Crystal, Space group, Functional, Luminous transmittance in daylight (10 nm film) [%], Negative of the ratio of the real to the imaginary part of the permittivity at 633 nm, Reflectance at 633 nm [%], Variation of reflectance R with polarisation at 633 nm [points], Color coordinate difference a* − b*
tetragonal BiIn₂Sb, I-42d, r²SCAN+rVV10, 36, 0.00, 43, 1, 2.0